Formula  Symmetry  System  Method  Result
Cd₂RuZn₃  R-3m, #166  -  r2SCAN+D3(BJ)  volume 15.7 Å^3/atom
Ca₂Cu₂ZrS₅  C2/m, #12  300 K  DFT (r2SCAN)  median v_g (heat carriers, highest-κ direction) 2.1 km s⁻¹; median phonon scattering time for heat-carrying modes in the direction of best heat conduction 2.6 ps